{"compound": "copper oxide (CuO)", "space_group": "No. 186", "lab value": "CuO (C2/c): refractive index = 2.63 (at 589 nm, 298 K)", "method": "DFT-PBEsol", "reflectance at 589 nm [%]": 40.16, "refractive index at 589 nm": 1.189, "extinction coefficient at 589 nm": 1.777, "refractive index at 193 nm": 1.688, "extinction coefficient at 193 nm": 0.629}
{"compound": "cobalt boride (CoB)", "space_group": "No. 62", "system": "(100) biaxial strain, ε = -0.75%", "method": "DFT-r2SCAN", "reflectance at 589 nm [%]": 60.80, "refractive index at 589 nm": 3.286, "extinction coefficient at 589 nm": 3.893, "refractive index at 193 nm": 2.096, "extinction coefficient at 193 nm": 1.778}
{"compound": "CaRhO", "space_group": "P42/mmc", "method": "DFT-r2SCAN", "remark": "doubtful", "reflectance at 589 nm [%]": 55.07, "refractive index at 589 nm": 1.831, "extinction coefficient at 589 nm": 2.879}
{"compound": "Rh4Ag5 intermetallic", "space_group": "No. 139", "method": "DFT-PBEsol", "reflectance at 589 nm [%]": 68.80, "refractive index at 589 nm": 2.633, "extinction coefficient at 193 nm": 1.529}
{"compound": "PbSiCSn", "space_group": "No. 25", "method": "mBEEF", "reflectance at 589 nm [%]": 57.41, "refractive index at 589 nm": 3.362, "extinction coefficient at 589 nm": 3.542, "refractive index at 193 nm": 1.148, "extinction coefficient at 193 nm": 1.858}
{"compound": "iron gallium germanide (Fe6GaGe)", "space_group": "No. 187", "system": "(0001) biaxial strain, ε = -3%", "method": "SCAN", "reflectance at 589 nm [%]": 59.20, "refractive index at 589 nm": 3.401, "extinction coefficient at 589 nm": 3.739, "refractive index at 193 nm": 2.040, "extinction coefficient at 193 nm": 1.917}
{"compound": "magnesium iridium oxide (Mg3IrO6)", "space_group": "No. 148", "system": "(0001) biaxial strain, ε = +2%", "method": "revTPSS", "reflectance at 589 nm [%]": 31.82, "refractive index at 589 nm": 1.405, "extinction coefficient at 589 nm": 1.568, "refractive index at 193 nm": 1.834, "extinction coefficient at 193 nm": 1.351}
{"compound": "hafnium titanium phosphide (Hf2Ti2P5)", "space_group": "No. 12", "method": "MS-B86bl", "reflectance at 589 nm [%]": 46.34, "refractive index at 589 nm": 3.243, "extinction coefficient at 589 nm": 2.484, "refractive index at 193 nm": 1.630, "extinction coefficient at 193 nm": 2.179}